DFT results

usovite (Ba2CaMgAl2F14), (310) surface plane, terminated by 3 F over 2 F, from the bulk band edges; r2SCAN meta-GGA; surface electron affinity 0.81 eV
tetragonal YBiV2O8(100) surface (I-4m2), 7.2 Å thin film; HSE12+SOC; surface electron affinity 3.58 eV